First-principles data

r²SCAN predicts that monoclinic Ba₂MnO₃ (space group C2/c) has a K_0 of 80 GPa.
r²SCAN+rVV10 gives triclinic C₆H₆CdN₄ (space group P1̄) a K_0 of 12 GPa.
r²SCAN gives Ag2MgGeTe4 (space group I-4) a K_0 of 42 GPa.
r²SCAN gives orthorhombic Rh₃PdSi₂ (space group Pmc2₁) a K_0 of 219 GPa.
PET-OMAD-S (machine-learned potential) predicts that trigonal ordered In₀.₅Ga₀.₅N (space group P3m1) has a K_0 of 149 GPa.
r²SCAN+rVV10 gives cubic La₄GaSe₃ (space group Pm3̄m) a K_0 of 69 GPa.
r²SCAN+rVV10 predicts that Sr2Mn2Sb2O (space group P63/mmc) has a K_0 of 53 GPa.
r²SCAN gives cubic TiPdZnIn (space group F4̄3m) a K_0 of 132 GPa.
r²SCAN+U gives rhombohedral CrMoF₆ (space group R3̄) a K_0 of 32 GPa.
r²SCAN predicts that tetragonal HgS (space group I4̄m2) has a K_0 of 59 GPa. Experiment gives HgS (cinnabar) a bulk modulus of 19.4 GPa (isothermal, powder XRD).
PET-OMat-S (machine-learned potential) gives orthorhombic NbWIrCu (space group Pmm2) a K_0 of 234 GPa.
r²SCAN gives orthorhombic SmMo₂Fe₁₀ (space group Immm) a K_0 of 154 GPa.
r²SCAN+rVV10 gives K2NaAlAs2 (space group Ibam) a K_0 of 27 GPa.
r²SCAN+rVV10 predicts that Y2SnSe4 (space group C2/m) has a K_0 of 46 GPa.
r²SCAN predicts that tetragonal YbNi₄As₂ (space group P4₂/mnm) has a K_0 of 151 GPa.
GGA-PBEsol gives monoclinic CaIn₄BiSb (space group Cm) a K_0 of 42 GPa.
r²SCAN predicts that cubic ZnZrF₆ has a K_0 of 90 GPa.
r²SCAN gives PbB5O7F3 (space group Cmc21) a K_0 of 38 GPa.
r²SCAN+rVV10 gives tetragonal TlYTe₄ (space group I4/mcm) a K_0 of 37 GPa.
SevenNet-0 (machine-learned potential) gives MnWN2 (space group P63/mmc) a K_0 of 257 GPa.
r²SCAN+rVV10 predicts that hexagonal La₆RhBi₂ (space group P6̄2m) has a K_0 of 47 GPa.
r²SCAN predicts that LaAg3Zn2 (space group P6/mmm) has a K_0 of 84 GPa.
r²SCAN gives BiAuO2 (space group C2/m) a K_0 of 59 GPa.
r²SCAN gives hexagonal Mn₂CoPo₃ (space group P6₃/mmc) a K_0 of 58 GPa.
r²SCAN+U predicts that monoclinic Tl₄Ni₇(PO₄)₆ (space group Cm) has a K_0 of 100 GPa.
r²SCAN gives tetragonal ordered Mg₀.₅Cd₀.₅Te (space group I4̄2d) a K_0 of 39 GPa.
r²SCAN predicts that monoclinic TaW (space group C2/m) has a K_0 of 255 GPa.
r²SCAN gives trigonal SrCrTeO₆ (space group P312) a K_0 of 105 GPa.
r²SCAN gives YZnSn2 (space group P4/nmm) a K_0 of 67 GPa.
r²SCAN+rVV10 predicts that trigonal InGaSeS (space group P3̄m1) has a K_0 of 32 GPa.
WC predicts that rhombohedral CsIn₄I₅ (space group R3̄m) has a K_0 of 20 GPa.
r²SCAN+rVV10 predicts that C7H6ClNO4S (space group P-1) has a K_0 of 17 GPa.